First-principles data

At the r2SCAN meta-GGA level, filled skutterudite LaRu4As12 shows a rms displacement along one axis at 0 K (La) of 0.042 Å, a rms displacement along one axis at 0 K (Ru) of 0.031 Å and a rms displacement along one axis at 0 K (As) of 0.037 Å.
At the r2SCAN meta-GGA level, the C-H pair (C_N–H_i) in hexagonal boron nitride shows a binding energy (positive if they attract) (C_N(-1) + H_i(+1) → C_N–H_i(0)) of 2.97 eV.